Simulation summary

According to r2SCAN+rVV10, TlLaTiS4 [P21/m] has an energy above hull (E_hull) of 41 meV/atom, an E_coh per atom of 5.02 eV atom⁻¹, a calculated density of 4.64 g/cm³ and a formation enthalpy with spin-orbit coupling of -1.595 eV atom⁻¹.

According to MACE-MPA-0 (machine-learned potential), Cu4P3S4 [P-1] (under biaxial strain of -2.4% in the (001) plane, other dimensions fixed) has a strain energy of 6.571 meV/atom and a mean in-plane normal stress in the tension-positive convention of -2.395 GPa.